Calculations on monoclinic Sr₃RhO₆ (C2/m) with r²SCAN yield an energy above hull of 36 meV/atom, a cohesive energy of 4.93 eV/atom and a density of 5.23 g/cm³. Calculations on holes in the valence band of cubic YPtSb (F4̄3m) with HSE06 + SOC yield a highest power factor over relaxation time (300 K) of 3.7 ×10¹⁰ W/(m K² s), a highest power factor over relaxation time (600 K) of 10 ×10¹⁰ W/(m K² s) and a highest power factor over relaxation time (900 K) of 19 ×10¹⁰ W/(m K² s). Calculations on BaCu3Pd4O12 (Im-3) with r²SCAN+U yield a plasma frequency of 0.91 eV, a rms Fermi velocity of 1.32 ×10⁵ m/s, a resistivity times mean free path of 102 ×10⁻¹⁶ Ω m² and a spin polarisation of current of 71 %. Calculations on Rb2Pb2AsP (R3m) with r²SCAN yield a mean electron effective mass of 0.30 m_e.